Simulation summary

crystal & symmetry & functional & remark & result \\
\hline
Ni3Ba2 & P-3m1, trigonal & DFT-r2SCAN & - & cell volume V 139.1 Å³; number of atoms in the cell 5 \\
Pb2SeTe & P3m1 & DFT-PBEsol & - & cell volume V 154.5 Å³; number of atoms in the cell 4 \\
ScPdCu2Ni2 & Imm2 & SCAN+rVV10 & - & cell volume V (Z = 2) 152.5 Å³ \\
Ga4AgNi & P4/mmm, tetragonal & SevenNet-l3i5 (machine-learned potential) & doubtful: it relaxed to a cell whose proportions differ from the given one's by over 8% & cell volume V 106.0 Å³; number of atoms in the cell 6; volume per atom 17.66 Å³ \\
PtSn4 & Ccce & DFT-r2SCAN & - & cell volume V (Z = 4) 476.1 Å³ \\
Zn2CdSeTe2 & Imm2, orthorhombic & DFT-HSE06 & - & cell volume V 347.5 Å³; number of formula units Z 2 \\
hexagonal TaB2 & - & PET-OMAD-S (machine-learned potential) & - & cell volume V (3 atoms) 27.10 Å³ \\
Zn2NaRbP2 & Pmma, orthorhombic & r²SCAN+rVV10 & - & cell volume V 279.0 Å³; number of formula units Z 2 \\
TaScLi2Te4 & P2/m, monoclinic & PET-OMAD-S (machine-learned potential) & - & cell volume V 185.2 Å³; number of formula units Z 1 \\
TaNbRu4Co2 & Pmm2 & SevenNet-0 (machine-learned potential) & - & cell volume V (8 atoms) 112.3 Å³ \\
KBaFeRhO6 & F-43m & r²SCAN+U & - & cell volume V 498.4 Å³; number of formula units Z 4; volume per atom 12.46 Å³ \\
Li5PTe & P4/mmm, tetragonal & MS0 & - & cell volume V (7 atoms) 116.3 Å³ \\
GaInCoO4 & P2/m, monoclinic & DFT-HSE06 & - & cell volume V 163.2 Å³; number of atoms in the cell 14; volume per atom 11.66 Å³ \\
HgNi4Hf & F-43m, cubic & SevenNet-l3i5 (machine-learned potential) & - & cell volume V (Z = 4) 322.1 Å³ \\
CsCl-type AlPd & - & DFT-PBEsol & - & cell volume V (2 atoms) 28.16 Å³ \\
Ba4Te3F2 & C2/m, monoclinic & r²SCAN+rVV10 & - & cell volume V (Z = 2) 604.3 Å³ \\
VTi2B6 & R-3m, rhombohedral & PET-OMAD-S (machine-learned potential) & - & cell volume V (hexagonal axes, 27 atoms) 219.3 Å³ \\
PbCa3O4 & I4/mmm, tetragonal & DFT-HSE06 & - & cell volume V 238.4 Å³; number of atoms in the cell 16 \\
Cd2BeO3 & Cmc2_1, orthorhombic & DFT-HSE06 & - & cell volume V 289.4 Å³; number of formula units Z 4; volume per atom 12.06 Å³ \\
Li3Y4AgSe2S6 & C2/m & DFT-r2SCAN & - & cell volume V 689.3 Å³; number of formula units Z 2; volume per atom 21.54 Å³ \\
NaNCO & R3m, rhombohedral & PET-OMat-S (machine-learned potential) & - & cell volume V (hexagonal axes, Z = 3) 177.9 Å³; volume per atom 14.83 Å³ \\
W2SiO6 & P2_1/c, monoclinic & r²SCAN+U & - & cell volume V 410.8 Å³; number of formula units Z 4 \\
chalcopyrite ZnSiP2 & I-42d, tetragonal & HSE06+D3 & - & cell volume V (Z = 4) 294.6 Å³; volume per atom 18.41 Å³ \\
IrCu6 & R-3m & DFT-r2SCAN & - & cell volume V (hexagonal axes, Z = 3) 252.4 Å³; volume per atom 12.02 Å³ \\
bcc In & - & DFT (LDA) & - & cell volume V 49.31 Å³; number of atoms in the cell 2; volume per atom 24.66 Å³ \\
Ni5Ba5O14 & P-3m1, trigonal & r²SCAN+U & - & cell volume V 329.0 Å³; number of formula units Z 1 \\
CrLiGeTe3 & P2_1/m, monoclinic & r²SCAN+rVV10 & - & cell volume V (12 atoms) 301.9 Å³ \\
Pt5SnSi & P4/mmm & DFT-r2SCAN & - & cell volume V 111.4 Å³; number of formula units Z 1 \\
PdBeF6 & P4/n, tetragonal & r²SCAN+rVV10 & - & cell volume V (Z = 2) 233.0 Å³ \\
C6H9FO4 & P2_12_12_1, orthorhombic & r²SCAN+rVV10 & - & cell volume V 676.8 Å³; number of formula units Z 4; volume per atom 8.460 Å³ \\
Sn2Pb2Te3Se & Cm, monoclinic & DFT-PBEsol & - & cell volume V (16 atoms) 495.1 Å³ \\
ZnMg2S3 & P-3m1, trigonal & DFT-PBE & - & cell volume V (Z = 1) 104.6 Å³ \\